DFT results

| compound | space group | method | result | experimental value |
|---|---|---|---|---|
| 2H-tungsten(IV) sulfide | #194 | DFT-r2SCAN | r2SCAN band gap without spin-orbit coupling 1.15 eV | band gap 1.35 eV (2H, bulk) |
| rhombohedral strontium bismuth selenide (SrBiSe<sub>2</sub>) | #166 | r2SCAN+rVV10 | magnetic moment per atom 0.00 μ_B/atom | - |